Computed values

| formula | space group | system | functional | result |
|---|---|---|---|---|
| CaLa4Si3O13 | P63 | at 600 K | r2SCAN | percentage ratio of third-order to harmonic forces under classical thermal sampling 20; % of heat-carrying phonon scattering from 4ph processes 24; percentage contribution of tunneling to thermal conductivity 53 |
| Tb2Cu(SO4)2(OH)4 | P21/c, #14 | at 300 K | r2SCAN | percentage ratio of third-order to harmonic forces under classical thermal sampling 15 |
| Ba2MnZrO6 | Fm-3m, #225 | at 600 K | r2SCAN+U | percentage ratio of third-order to harmonic forces under classical thermal sampling 19; % of heat-carrying phonon scattering from 4ph processes 8; percentage contribution of tunneling to thermal conductivity 8 |
| Ba2GaNbO6 | Fm-3m, #225 | at 600 K | r2SCAN | percentage ratio of third-order to harmonic forces under classical thermal sampling 20; % of heat-carrying phonon scattering from 4ph processes 11; percentage contribution of tunneling to thermal conductivity 18 |
| CsPrZnTe3 | Cmcm, #63 | at 300 K | r2SCAN+rVV10 | percentage ratio of third-order to harmonic forces under classical thermal sampling 23; % of heat-carrying phonon scattering from 4ph processes 12; percentage contribution of tunneling to thermal conductivity 10 |
| Rh2O3(II) | - | at 300 K | r2SCAN | percentage ratio of third-order to harmonic forces under classical thermal sampling 11; % of heat-carrying phonon scattering from 4ph processes 2; percentage contribution of tunneling to thermal conductivity 1 |
| CsDyMo2O8 | P2/c, #13 | at 300 K | r2SCAN | percentage ratio of third-order to harmonic forces under classical thermal sampling 14; % of heat-carrying phonon scattering from 4ph processes 13; percentage contribution of tunneling to thermal conductivity 26 |
| cubic RbMnF3 | - | at 300 K | r2SCAN+U | percentage ratio of third-order to harmonic forces under classical thermal sampling 26; % of heat-carrying phonon scattering from 4ph processes 21; percentage contribution of tunneling to thermal conductivity 11 |
| MgAsS3 | C2/m, #12 | at 600 K | r2SCAN+rVV10 | percentage ratio of third-order to harmonic forces under classical thermal sampling 24; % of heat-carrying phonon scattering from 4ph processes 11; percentage contribution of tunneling to thermal conductivity 8 |
| NaAl(CO3)(OH)2 | Imma, #74 | at 300 K | r2SCAN | percentage ratio of third-order to harmonic forces under classical thermal sampling 14; % of heat-carrying phonon scattering from 4ph processes 15; percentage contribution of tunneling to thermal conductivity 9 |
| Pr3Si2S8I | C2/c, #15 | at 600 K | r2SCAN | percentage ratio of third-order to harmonic forces under classical thermal sampling 23; % of heat-carrying phonon scattering from 4ph processes 15; percentage contribution of tunneling to thermal conductivity 38 |
| BaMnRhO6 | P312, #149 | at 600 K | r2SCAN | percentage ratio of third-order to harmonic forces under classical thermal sampling 22; % of heat-carrying phonon scattering from 4ph processes 14; percentage contribution of tunneling to thermal conductivity 13 |
| MgZrTeO6 | P-31c | at 300 K | r2SCAN | percentage ratio of third-order to harmonic forces under classical thermal sampling 13; % of heat-carrying phonon scattering from 4ph processes 7; percentage contribution of tunneling to thermal conductivity 8 |
| CaMgSnO4 | Imma, #74 | at 300 K | r2SCAN | percentage ratio of third-order to harmonic forces under classical thermal sampling 16; % of heat-carrying phonon scattering from 4ph processes 3; percentage contribution of tunneling to thermal conductivity 6 |
| Al2TeS4 | I4/m, #87 | at 300 K | r2SCAN | percentage ratio of third-order to harmonic forces under classical thermal sampling 16; % of heat-carrying phonon scattering from 4ph processes 8; percentage contribution of tunneling to thermal conductivity 2 |
| MoO(PO4) | Cc, #9 | at 600 K | r2SCAN+U | percentage ratio of third-order to harmonic forces under classical thermal sampling 19; % of heat-carrying phonon scattering from 4ph processes 30; percentage contribution of tunneling to thermal conductivity 20 |
| ZnSnSbAs | Cc, #9 | at 300 K | r2SCAN+rVV10 | percentage ratio of third-order to harmonic forces under classical thermal sampling 18; % of heat-carrying phonon scattering from 4ph processes 10; percentage contribution of tunneling to thermal conductivity 1 |
| MgAl2VO6 | P1 | at 600 K | r2SCAN+U | percentage ratio of third-order to harmonic forces under classical thermal sampling 18; % of heat-carrying phonon scattering from 4ph processes 9; percentage contribution of tunneling to thermal conductivity 16 |
| ZnBe3Te4 | P-43m, #215 | at 600 K | r2SCAN | percentage ratio of third-order to harmonic forces under classical thermal sampling 25; % of heat-carrying phonon scattering from 4ph processes 16; percentage contribution of tunneling to thermal conductivity 2 |
| Mg2CoCr3S8 | R-3m, #166 | at 600 K | r2SCAN | percentage ratio of third-order to harmonic forces under classical thermal sampling 22; % of heat-carrying phonon scattering from 4ph processes 8; percentage contribution of tunneling to thermal conductivity 3 |
| chalcopyrite ZnGeAs2 | I-42d, #122 | at 600 K | r2SCAN | percentage ratio of third-order to harmonic forces under classical thermal sampling 24; % of heat-carrying phonon scattering from 4ph processes 16; percentage contribution of tunneling to thermal conductivity 3 |
| WP3O9 | Cc, #9 | at 300 K | r2SCAN+U | percentage ratio of third-order to harmonic forces under classical thermal sampling 13 |
| Nb2Co2AlSb | I-42d, #122 | at 300 K | r2SCAN | percentage ratio of third-order to harmonic forces under classical thermal sampling 11; % of heat-carrying phonon scattering from 4ph processes 2; percentage contribution of tunneling to thermal conductivity 2 |
| Sr3BCNCl2 | Pnma | at 300 K | r2SCAN | percentage ratio of third-order to harmonic forces under classical thermal sampling 18; % of heat-carrying phonon scattering from 4ph processes 18; percentage contribution of tunneling to thermal conductivity 17 |
| Ga2Al2Sb2O9 | Pbam, #55 | at 300 K | r2SCAN | percentage ratio of third-order to harmonic forces under classical thermal sampling 14; % of heat-carrying phonon scattering from 4ph processes 18; percentage contribution of tunneling to thermal conductivity 9 |
| Ba2YBiO6 | C2/m, #12 | at 300 K | r2SCAN | percentage ratio of third-order to harmonic forces under classical thermal sampling 15; % of heat-carrying phonon scattering from 4ph processes 22; percentage contribution of tunneling to thermal conductivity 21 |
| Gd2Pd2O5 | P42/m, #84 | at 600 K | r2SCAN | percentage ratio of third-order to harmonic forces under classical thermal sampling 22; % of heat-carrying phonon scattering from 4ph processes 12; percentage contribution of tunneling to thermal conductivity 13 |
| CoInCr4Se8 | F-43m, #216 | at 300 K | r2SCAN | percentage ratio of third-order to harmonic forces under classical thermal sampling 19; % of heat-carrying phonon scattering from 4ph processes 9; percentage contribution of tunneling to thermal conductivity 10 |
| SmPO4 | P6422 | at 300 K | r2SCAN | percentage ratio of third-order to harmonic forces under classical thermal sampling 12; % of heat-carrying phonon scattering from 4ph processes 8; percentage contribution of tunneling to thermal conductivity 5 |
| YGaO3 | C2/c, #15 | at 600 K | r2SCAN | percentage ratio of third-order to harmonic forces under classical thermal sampling 23; % of heat-carrying phonon scattering from 4ph processes 11; percentage contribution of tunneling to thermal conductivity 19 |
| Li2ZnGeSe4 | Pc, #7 | at 300 K | r2SCAN | percentage ratio of third-order to harmonic forces under classical thermal sampling 21; % of heat-carrying phonon scattering from 4ph processes 11; percentage contribution of tunneling to thermal conductivity 2 |
| CaB12H12 | C2/c, #15 | at 300 K | r2SCAN | percentage ratio of third-order to harmonic forces under classical thermal sampling 15 |